Q: What does DFT-r2SCAN give for BiCa<sub>2</sub> [I4/mmm]?
A: The cell volume (12 atoms) is 397.2 Å³.

Task: estimate the r2SCAN+rVV10 result for AsSbSr<sub>3</sub> [Pmmn].
Answer: cell volume (10 atoms) 351.4 Å³

Task: estimate the DFT-r2SCAN result for ScPt2In [I4/mmm].
Answer: cell volume 139.9 Å³ and number of formula units Z 2

Q: What does PBE+D3(BJ) give for Mo<sub>2</sub>Se<sub>3</sub>Te [P3m1]?
A: The cell volume is 249.1 Å³ and the number of formula units Z is 2.

Task: estimate the PET-OMat-S (machine-learned potential) result for CaO<sub>6</sub>Sn<sub>2</sub>Sr [P4/mmm].
Answer: cell volume 136.8 Å³ and number of formula units Z 1

Q: What does r2SCAN+rVV10 give for AuI<sub>4</sub>Tl<sub>5</sub> [P4/m]?
A: The cell volume is 340.5 Å³ and the number of formula units Z is 1.

Task: estimate the DFT-r2SCAN result for DySbTe [P4/nmm].
Answer: cell volume (Z = 2) 168.4 Å³

Q: What does DFT-PBEsol give for AsGa<sub>4</sub>P<sub>3</sub> [P-4m2]?
A: The cell volume is 165.6 Å³ and the number of formula units Z is 1.

Task: estimate the PET-MAD-S 1.6 (machine-learned potential) result for Cs2PdF3I [Amm2].
Answer: cell volume 369.2 Å³ and number of atoms in the cell 14

Task: estimate the DFT-HSE06 result for Mg<sub>2</sub>O<sub>8</sub>Si<sub>3</sub> [C2/m].
Answer: cell volume 233.8 Å³, number of atoms in the cell 26 and volume per atom 8.992 Å³

Q: What does PET-MAD-S 1.6 (machine-learned potential) give for AsCaZn [C2/m]?
A: The cell volume (12 atoms) is 272.5 Å³.

Task: estimate the DFT-PBE result for Ge<sub>2</sub>SiSn [R3m].
Answer: cell volume (hexagonal axes, 12 atoms) 316.0 Å³